largely disordered La gate on a-HfO2, interfacial oxygen 7 nm⁻² by r2SCAN with HSE06 band edges (remark: a learned potential made the glass; doubtful) => hole barrier 4.705 eV
Ba6Pd2Au (space group C2/m, No. 12) by r2SCAN+rVV10 => layer thickness between outermost nuclei 3.40 Å, layer spacing in the crystal 7.30 Å, shortest contact between layers 4.55 Å
CaInP (space group Pnma, No. 62) by r2SCAN+rVV10 => energy above hull 95 meV/atom, cohesive energy 3.63 eV/atom, density 4.07 g/cm³
TlAc2PuO8 (space group P2/m, No. 10) by r²SCAN => volume 16.1 Å³/atom
Al2Si2O5(OH)4 (space group Cc, No. 9) by HSE06 => theoretical least direct gap 7.28 eV, theoretical band gap with spin-orbit coupling 7.17 eV
BeOsSi (space group I4mm, No. 107) by PET-OMat-S (machine-learned potential) => lowest optical phonon at the zone centre (negative if imaginary) 276.2 cm⁻¹, mean lattice thermal conductivity at 300 K 22.57 W/(m K), lattice thermal conductivity across the c axis at 300 K 22.01 W/(m K), lattice thermal conductivity along the c axis at 300 K 23.69 W/(m K), mean lattice thermal conductivity at 300 K with a single isotope of each element 23.25 W/(m K)
TiV3SSe7 (space group Pm) by r2SCAN+D3(BJ) => mean distance from the V site to its 6 nearest neighbours 2.484 Å
RbSc5Se8 (space group C2/m, No. 12) by r2SCAN + spin-orbit coupling => valence split off energy 0.39 eV, valence spin splitting 0.00 meV, valence spin splitting coefficient α 0.00 eV Å, conduction spin splitting 0.00 meV, conduction spin splitting coefficient α 0.00 eV Å